Computed values

compound & space group & functional & remark & result \\
\hline
Sn$_2$SbBr & No. 166 & DFT-LDA & - & volume of the conventional unit cell (hexagonal axes, 12 atoms) 356.8 Å³; volume per atom 29.74 Å³ \\
Mg5Pd2In5 & C2/m & r2SCAN meta-GGA & - & volume of the unit cell (24 atoms) 520.1 Å³ \\
chalcopyrite CdGeAs$_2$ & - & PBEsol0 & - & conventional cell volume (16 atoms) 391.2 Å³ \\
Ag$_2$Si$_4$Bi$_5$As & No. 1 & r2SCAN meta-GGA & - & cell volume 356.5 Å³; number of atoms in the cell 12; volume per atom 29.71 Å³ \\
HfTaF6 & Fm-3m & TPSS & doubtful: a missing or small moment may come from starting with too little spin, or none & volume of the unit cell (Z = 4) 567.7 Å³; volume per atom 17.74 Å³ \\
Ti$_2$CB & No. 164 & r2SCAN meta-GGA & - & cell volume 129.9 Å³; number of atoms in the cell 12 \\
Cd4ZnSe2Te3 & R3m & Stillinger-Weber (force field) & - & unit cell volume (hexagonal axes) 908.1 Å³; number of atoms in the cell 30 \\
Rh$_4$As$_3$Te$_5$ & No. 146 & r2SCAN meta-GGA & - & cell volume V (hexagonal axes, Z = 3) 744.5 Å³ \\
RbLiHgTe$_2$ & No. 67 & rev-vdW-DF2 & - & cell volume V (Z = 4) 690.8 Å³; volume per atom 34.54 Å³ \\
Rb$_2$GeCl$_4$ & No. 12 & WC & - & unit-cell volume 406.3 Å³; number of formula units Z 2 \\
ZrSiC2 & P-4m2 & vdW-DF2 & - & unit-cell volume 56.30 Å³; number of formula units Z 1; volume per atom 14.07 Å³ \\
YNiF$_7$ & No. 149 & r2SCAN+U & - & cell volume V 128.4 Å³; number of atoms in the cell 9 \\